Crystal  Space group  Theory  Formation enthalpy [eV/atom]
Cu2ZnSiSeS3  Cm  DFT-r2SCAN  -0.6
Cs4PbGe3Sb4  Cm  DFT-HSE06  -0.3